DFT results

1. Ga2GeO5 in Pnnm, temperature: 300: Boltzmann equation in the hybrid HSE06 mean lattice thermal conductivity at 300 K by the Boltzmann equation in HSE06 4.29 W/(m K), lattice thermal conductivity in its worst direction at 300 K by the Boltzmann equation in HSE06 3.13 W/(m K), ratio of the best direction's lattice thermal conductivity to the worst's at 300 K by the Boltzmann equation in HSE06 1.73, mean width of the phonons, as a share of their frequency, at 300 K by the Boltzmann equation in HSE06 3.20 %, share of the lattice thermal conductivity that is tunnelling between modes at 300 K by the Boltzmann equation in HSE06 13.00 %